{"formula": "orthorhombic Y3GaTe2", "sg": "Immm", "xc": "r²SCAN", "unit cell volume (12 atoms) [Å³]": 341.2}
{"formula": "orthorhombic Fe4CoCu3B4", "sg": "Amm2", "xc": "r²SCAN", "unit cell volume (Z = 2) [Å³]": 219.7, "volume per atom [Å³]": 9.152}
{"formula": "tetragonal CrHfC2", "sg": "I4_1/amd", "xc": "SevenNet-l3i5 (machine-learned potential)", "unit cell volume (Z = 4) [Å³]": 171.7, "volume per atom [Å³]": 10.73}
{"formula": "Ga4O5F2", "sg": "C2/m", "xc": "rev-vdW-DF2", "unit cell volume [Å³]": 481.4, "number of formula units Z": 4, "volume per atom [Å³]": 10.94}
{"formula": "tetragonal Cu32Cd15MnO64", "sg": "I-4", "xc": "r2SCAN+U", "unit cell volume [Å³]": 2379, "number of formula units Z": 2}
{"formula": "trigonal ScYO3", "sg": "P3m1", "xc": "SevenNet-0 (machine-learned potential)", "unit cell volume (5 atoms) [Å³]": 63.48}
{"formula": "orthorhombic HgCdSb2", "sg": "P2_12_12_1", "xc": "r2SCAN+rVV10", "unit cell volume [Å³]": 464.2, "number of formula units Z": 4}
{"formula": "Rb2PdTeSe", "sg": "Imm2", "xc": "DFT-LDA", "unit cell volume [Å³]": 300.5, "number of formula units Z": 2}
{"formula": "monoclinic Cu2CdSnO4", "sg": "C2/m", "xc": "GGA-PBEsol", "unit cell volume [Å³]": 222.8, "number of atoms in the cell": 16, "volume per atom [Å³]": 13.93}
{"formula": "cubic Ir2SnPb3", "sg": "Pn-3m", "xc": "DFT-LDA", "unit cell volume [Å³]": 271.6, "number of formula units Z": 2, "volume per atom [Å³]": 22.63}
{"formula": "Fe3Rh", "sg": "Pm-3m", "xc": "r²SCAN", "unit cell volume (16 atoms) [Å³]": 200.6}
{"formula": "beta-gallia", "xc": "GFN1-xTB (tight binding)", "unit cell volume [Å³]": 223.7, "number of formula units Z": 4, "volume per atom [Å³]": 11.18}